| formula | symmetry | method | volume of the conventional unit cell [Å³] | number of formula units Z | volume per atom [Å³] |
|---|---|---|---|---|---|
| ruthenium silicide (RuSi<sub>2</sub>) | Fm-3m | PET-OMat-S (machine-learned potential) | 183.1 | 4 | 15.26 |